non-crystalline Si–N–H (48 at.% Si, 23 at.% N and 29 at.% H, 2.464 g/cc) by r²SCAN+rVV10 (remark: a learned potential made the glass; this method failed its lab check; its conductivities tend to be low) -> k$_{AF}$ (T = 100 K) 0.384 W/(m K), k$_{AF}$ (T = 150 K) 0.539 W/(m K), k$_{AF}$ (T = 200 K) 0.643 W/(m K), k$_{AF}$ (T = 250 K) 0.715 W/(m K), k$_{AF}$ (T = 400 K) 0.833 W/(m K), k$_{AF}$ (T = 500 K) 0.873 W/(m K)
amorphous Sn5Se95 by r²SCAN+rVV10 (remark: a learned potential made the glass; this method failed its lab check; its conductivities tend to be low) -> k$_{AF}$ (T = 100 K) 0.120 W/(m K), k$_{AF}$ (T = 150 K) 0.125 W/(m K), k$_{AF}$ (T = 200 K) 0.128 W/(m K), k$_{AF}$ (T = 250 K) 0.129 W/(m K), k$_{AF}$ (T = 400 K) 0.130 W/(m K), k$_{AF}$ (T = 500 K) 0.130 W/(m K)
amorphous H50B20N18C12 at 2.376 g/cm³ by r²SCAN+rVV10 (remark: a learned potential made the glass; the glass is under strong stress; this method failed its lab check; its conductivities tend to be low) -> k$_{AF}$ (T = 100 K) 0.437 W/(m K), k$_{AF}$ (T = 150 K) 0.763 W/(m K), k$_{AF}$ (T = 200 K) 1.05 W/(m K), k$_{AF}$ (T = 250 K) 1.29 W/(m K), k$_{AF}$ (T = 400 K) 1.81 W/(m K), k$_{AF}$ (T = 500 K) 2.03 W/(m K)
non-crystalline Si$_{0.77}$Mg$_{0.23}$O$_{x}$N$_{y}$ (N/(N+O) = 0.68) by r²SCAN+rVV10 (remark: a learned potential made the glass; this method failed its lab check; its conductivities tend to be low) -> k$_{AF}$ (T = 100 K) 0.485 W/(m K), k$_{AF}$ (T = 150 K) 0.764 W/(m K), k$_{AF}$ (T = 200 K) 0.972 W/(m K), k$_{AF}$ (T = 250 K) 1.13 W/(m K), k$_{AF}$ (T = 400 K) 1.39 W/(m K), k$_{AF}$ (T = 500 K) 1.49 W/(m K)
non-crystalline Ti$_{0.89}$Nb$_{0.11}$O$_{2.055}$ by r²SCAN+rVV10 (remark: a learned potential made the glass; this method failed its lab check; its conductivities tend to be low) -> k$_{AF}$ (T = 600 K) 1.35 W/(m K)
amorphous Zn62Ga17Si12In9 oxide by r²SCAN+rVV10 (remark: a learned potential made the glass; this method failed its lab check; its conductivities tend to be low) -> k$_{AF}$ (T = 100 K) 0.443 W/(m K), k$_{AF}$ (T = 150 K) 0.561 W/(m K), k$_{AF}$ (T = 200 K) 0.638 W/(m K), k$_{AF}$ (T = 250 K) 0.689 W/(m K), k$_{AF}$ (T = 400 K) 0.766 W/(m K), k$_{AF}$ (T = 500 K) 0.790 W/(m K)
amorphous Sb38Ge24Se38 by r²SCAN+rVV10 (remark: a learned potential made the glass; this method failed its lab check; its conductivities tend to be low) -> k$_{AF}$ (T = 600 K) 0.162 W/(m K)
non-crystalline As$_{8}$Ge$_{47}$Se$_{45}$ by r²SCAN+rVV10 (remark: a learned potential made the glass; this method failed its lab check; its conductivities tend to be low) -> k$_{AF}$ (T = 600 K) 0.214 W/(m K)
non-crystalline Ge$_{47}$Se$_{30}$Te$_{23}$ by r²SCAN+rVV10 (remark: a learned potential made the glass; this method failed its lab check; its conductivities tend to be low) -> k$_{AF}$ (T = 600 K) 0.182 W/(m K)
non-crystalline Ta$_{0.43}$Zr$_{0.43}$Y$_{0.14}$O$_{2.145}$ by r²SCAN+rVV10 (remark: a learned potential made the glass; this method failed its lab check; its conductivities tend to be low) -> k$_{AF}$ (T = 100 K) 0.411 W/(m K), k$_{AF}$ (T = 150 K) 0.567 W/(m K), k$_{AF}$ (T = 200 K) 0.682 W/(m K), k$_{AF}$ (T = 250 K) 0.765 W/(m K), k$_{AF}$ (T = 400 K) 0.900 W/(m K), k$_{AF}$ (T = 500 K) 0.943 W/(m K)
non-crystalline Si$_{0.73}$Al$_{0.15}$Sr$_{0.12}$O$_{1.805}$ by r²SCAN+rVV10 (remark: a learned potential made the glass; this method failed its lab check; its conductivities tend to be low) -> k$_{AF}$ (T = 100 K) 0.438 W/(m K), k$_{AF}$ (T = 150 K) 0.610 W/(m K), k$_{AF}$ (T = 200 K) 0.732 W/(m K), k$_{AF}$ (T = 250 K) 0.820 W/(m K), k$_{AF}$ (T = 400 K) 0.978 W/(m K), k$_{AF}$ (T = 500 K) 1.04 W/(m K)
non-crystalline As$_{21}$Ga$_{29}$Ge$_{11}$Se$_{39}$ by r²SCAN+rVV10 (remark: a learned potential made the glass; this method failed its lab check; its conductivities tend to be low) -> k$_{AF}$ (T = 600 K) 0.238 W/(m K)
non-crystalline Sn$_{0.6}$Zn$_{0.33}$Al$_{0.07}$O$_{1.635}$ by r²SCAN+rVV10 (remark: a learned potential made the glass; this method failed its lab check; its conductivities tend to be low) -> k$_{AF}$ (T = 600 K) 0.943 W/(m K)
non-crystalline B$_{0.45}$Si$_{0.32}$N$_{0.23}$ (2.459 g/cc) by r²SCAN+rVV10 (remark: a learned potential made the glass; the alloy has partly unmixed; this method failed its lab check; its conductivities tend to be low) -> k$_{AF}$ (T = 600 K) 1.19 W/(m K)
non-crystalline Ge$_{22}$Sb$_{10}$Se$_{39}$Te$_{29}$ by r²SCAN+rVV10 (remark: a learned potential made the glass; this method failed its lab check; its conductivities tend to be low) -> k$_{AF}$ (T = 100 K) 0.122 W/(m K), k$_{AF}$ (T = 150 K) 0.128 W/(m K), k$_{AF}$ (T = 200 K) 0.130 W/(m K), k$_{AF}$ (T = 250 K) 0.131 W/(m K), k$_{AF}$ (T = 400 K) 0.133 W/(m K), k$_{AF}$ (T = 500 K) 0.133 W/(m K)
non-crystalline Ta$_{0.56}$Sc$_{0.44}$O$_{2.06}$ by r²SCAN+rVV10 (remark: a learned potential made the glass; this method failed its lab check; its conductivities tend to be low) -> k$_{AF}$ (T = 100 K) 0.396 W/(m K), k$_{AF}$ (T = 150 K) 0.563 W/(m K), k$_{AF}$ (T = 200 K) 0.686 W/(m K), k$_{AF}$ (T = 250 K) 0.775 W/(m K), k$_{AF}$ (T = 400 K) 0.920 W/(m K), k$_{AF}$ (T = 500 K) 0.966 W/(m K)
non-crystalline Hf$_{0.55}$Al$_{0.25}$Si$_{0.13}$Ti$_{0.07}$O$_{1.875}$ by r²SCAN+rVV10 (remark: a learned potential made the glass; this method failed its lab check; its conductivities tend to be low) -> k$_{AF}$ (T = 100 K) 0.362 W/(m K), k$_{AF}$ (T = 150 K) 0.521 W/(m K), k$_{AF}$ (T = 200 K) 0.645 W/(m K), k$_{AF}$ (T = 250 K) 0.739 W/(m K), k$_{AF}$ (T = 400 K) 0.899 W/(m K), k$_{AF}$ (T = 500 K) 0.951 W/(m K)
non-crystalline Sn$_{0.46}$In$_{0.27}$Hf$_{0.16}$Ga$_{0.11}$O$_{1.81}$ by r²SCAN+rVV10 (remark: a learned potential made the glass; this method failed its lab check; its conductivities tend to be low) -> k$_{AF}$ (T = 100 K) 0.423 W/(m K), k$_{AF}$ (T = 150 K) 0.568 W/(m K), k$_{AF}$ (T = 200 K) 0.673 W/(m K), k$_{AF}$ (T = 250 K) 0.746 W/(m K), k$_{AF}$ (T = 400 K) 0.863 W/(m K), k$_{AF}$ (T = 500 K) 0.898 W/(m K)
non-crystalline Hf$_{0.75}$Si$_{0.13}$Ge$_{0.12}$O$_{2}$ by r²SCAN+rVV10 (remark: a learned potential made the glass; this method failed its lab check; its conductivities tend to be low) -> k$_{AF}$ (T = 600 K) 0.836 W/(m K)
non-crystalline Ge$_{33}$S$_{11}$Sb$_{26}$Te$_{30}$ by r²SCAN+rVV10 (remark: a learned potential made the glass; this method failed its lab check; its conductivities tend to be low) -> k$_{AF}$ (T = 100 K) 0.153 W/(m K), k$_{AF}$ (T = 150 K) 0.160 W/(m K), k$_{AF}$ (T = 200 K) 0.163 W/(m K), k$_{AF}$ (T = 250 K) 0.164 W/(m K), k$_{AF}$ (T = 400 K) 0.166 W/(m K), k$_{AF}$ (T = 500 K) 0.166 W/(m K)
non-crystalline La$_{0.6}$Ga$_{0.4}$O$_{1.5}$ by r²SCAN+rVV10 (remark: a learned potential made the glass; this method failed its lab check; its conductivities tend to be low) -> k$_{AF}$ (T = 100 K) 0.411 W/(m K), k$_{AF}$ (T = 150 K) 0.532 W/(m K), k$_{AF}$ (T = 200 K) 0.610 W/(m K), k$_{AF}$ (T = 250 K) 0.662 W/(m K), k$_{AF}$ (T = 400 K) 0.739 W/(m K), k$_{AF}$ (T = 500 K) 0.761 W/(m K)
non-crystalline Hf$_{0.75}$Sr$_{0.25}$O$_{1.75}$ by r²SCAN+rVV10 (remark: a learned potential made the glass; this method failed its lab check; its conductivities tend to be low) -> k$_{AF}$ (T = 100 K) 0.396 W/(m K), k$_{AF}$ (T = 150 K) 0.529 W/(m K), k$_{AF}$ (T = 200 K) 0.627 W/(m K), k$_{AF}$ (T = 250 K) 0.698 W/(m K), k$_{AF}$ (T = 400 K) 0.809 W/(m K), k$_{AF}$ (T = 500 K) 0.843 W/(m K)
non-crystalline Se$_{0.5}$Ge$_{0.25}$Te$_{0.25}$ by r²SCAN+rVV10 (remark: a learned potential made the glass; this method failed its lab check; its conductivities tend to be low) -> k$_{AF}$ (T = 600 K) 0.132 W/(m K)
non-crystalline C-H (30 at.% H, balance C, 2.425 g/cc) by r²SCAN+rVV10 (remark: a learned potential made the glass; the glass is under strong stress; this method failed its lab check; its conductivities tend to be low) -> k$_{AF}$ (T = 100 K) 0.418 W/(m K), k$_{AF}$ (T = 150 K) 0.759 W/(m K), k$_{AF}$ (T = 200 K) 1.09 W/(m K), k$_{AF}$ (T = 250 K) 1.38 W/(m K), k$_{AF}$ (T = 400 K) 2.02 W/(m K), k$_{AF}$ (T = 500 K) 2.28 W/(m K)